1. CaCl2-type PtO2, -3% [001] uniaxial strain: AM05 cell volume per atom 10.7 Å^3/atom
2. Ni-Cu compound NiCu3 (space group Fm-3m): DFT (r2SCAN) (remark: elastically unstable) elastic constant C11 165 GPa, elastic constant C12 186 GPa, elastic constant C44 128 GPa